Within r²SCAN+rVV10, the strontium aluminum phosphide Sr$_{3}$Al$_{2}$P$_{4}$ (C2/c) is found to have a net moment of 0.00 μB per formula unit.

the barium platinum silicide BaPtSi$_{3}$ (I4mm) was studied in r2SCAN meta-GGA, where its total spin moment equals 0.00 μB/formula unit.

Within r2SCAN meta-GGA, RhIn3 (P42/mnm) is found to have a total magnetic moment of 0.00 μB/formula unit.

Within r²SCAN+U, Ba$_{2}$CoGe$_{2}$O$_{7}$ (C2/c) is found to have a total spin moment per formula unit of 0.00 μB.

RbMnOSe (Pmmn) was studied in r2SCAN meta-GGA, where its total spin moment equals 0.00 μB per formula unit.

Within r2SCAN meta-GGA, intermetallic Tc$_{3}$Co (Pmm2) is found to have a magnetic moment per formula unit of 0.03 μB.

Within DFT (PBEsol), Th2RhCu2 (Cmcm) is found to have a magnetic moment of 0.00 μB/formula unit.

GaGe$_{2}$Si$_{4}$As (Pmm2) was studied in r2SCAN meta-GGA, where its magnetic moment equals 0.00 μB/formula unit.

the barium cadmium tin telluride BaCdSnTe$_{4}$ (Ama2) was studied in r²SCAN+rVV10, where its total magnetic moment equals 0.00 μB/formula unit.

MgAu$_{2}$(SO$_{4}$)$_{4}$ (Fdd2) was studied in HSE06 hybrid DFT, where its total magnetic moment equals 0.00 μB/formula unit.

Within r2SCAN meta-GGA, the indium silicide In$_{5}$Si$_{2}$ (P2$_{1}$/m) is found to have a magnetic moment of 0.00 μB per formula unit.

Within HSE06 hybrid DFT, WMo$_{2}$Te$_{2}$O$_{15}$ (P1) is found to have a total magnetic moment per formula unit of 0.00 μB.